First-principles data

r2SCAN predicts that LiRh(AsO4)F (P-1) has a cell volume (16 atoms) of 180.8 Å³.